Computed values

Q: What does G0W0 from PBEsol give for Sr3Ge4O12 (Im-3m) (start: PBEsol)?
A: The quasiparticle weight Z at the Fermi level by G0W0 from PBEsol is 0.488, the narrowing of the bands at the Fermi level by G0W0 from PBEsol is 9 % and the occupied bandwidth by G0W0 from PBEsol is 11.83 eV.